Simulation summary

scheelite-type rubidium perrhenate; HSE06; computed smallest direct gap 5.78 eV